Calculated properties

ZrTiTe₄ (P2/m) by DFT (LDA) -> unit cell volume 161.9 Å³, number of atoms in the cell 6